Within DFT (r2SCAN), Rb2TiBr4Cl2 (I4/mmm) (remark: doubtful) is found to have an average electron effective mass of 2.08 mₑ. Within DD-RSH-CAM, tin on the indium site (Sn_In) in spinel zinc indate is found to have a (+1/0) donor level above the valence band of 4.15 eV and a (+1/0) donor level below the conduction band of 0.03 eV.